Mn2Pt4P in I4/mmm
functional: r²SCAN
rms Fermi velocity: 6.10 10⁵ m/s

Ti4SnN3 in P63/mmc
functional: r²SCAN
rms Fermi velocity: 3.55 10⁵ m/s

CaNi2Pt3 in P6/mmm
functional: r²SCAN
rms Fermi velocity: 3.96 10⁵ m/s
ω_p²(majority spin) − ω_p²(minority spin): 0.0 eV²